Computed values

Formula, Symmetry, Functional, Remark, Result
rhombohedral KLuO2, R-3m, hybrid DFT (HSE06), -, computed Eg^dir 5.45 eV; computed band gap in the presence of spin-orbit coupling 5.40 eV; computed minimum direct band gap with spin-orbit coupling 5.40 eV
hexagonal Ce3(BO3)2Cl3, P63/m, r2SCAN+U, -, vibrational free energy F_vib at T = 50 K 72 meV atom⁻¹; vibrational free energy F_vib at T = 100 K 69 meV atom⁻¹; vibrational free energy F_vib at T = 200 K 56 meV atom⁻¹; vibrational free energy F_vib at T = 298 K 35 meV atom⁻¹; vibrational free energy F_vib at T = 600 K -64 meV atom⁻¹; vibrational free energy F_vib at T = 1000 K -250 meV atom⁻¹
tetragonal Ni5GaP, P4/mmm, DFT (r2SCAN), -, volume per atom 11.2 Å^3/atom
tetragonal CaCu2O2(100) surface, I41/amd, DFT (r2SCAN), may be polar, surface energy per unit area 0.98 J/m2